Calculated properties

crystal & space group & system & functional & remark & result \\
\hline
cubic Ni₃CuO & Pm-3m & - & r2SCAN & - & computed band gap 0.0 eV \\
PbSnTe2 & R-3m & - & r²SCAN+rVV10 & - & elastic constant (C11) 83.4 GPa; elastic constant (C12) 18.5 GPa; elastic constant (C13) 34.4 GPa; elastic constant (C33) 68.4 GPa; elastic constant (C44) 47.9 GPa; elastic constant (C14) 21.9 GPa \\
tetragonal RuGe₂ & P4/mmm & - & PBEsol & - & elastic Debye temperature 383.5 K \\
rhombohedral Y₆TeO₁₂ & R-3 & tellurium-on-yttrium antisite defect (Te_Y), at the allowed chemical potentials that minimize its formation energy & r²SCAN with HSE06 band edges & further charges may be stable & formation energy with Fermi level at valence band top (charge +3) -4.93 eV; formation energy with Fermi level at valence band top (charge +2) -3.47 eV; formation energy with Fermi level at valence band top (charge +1) -1.98 eV \\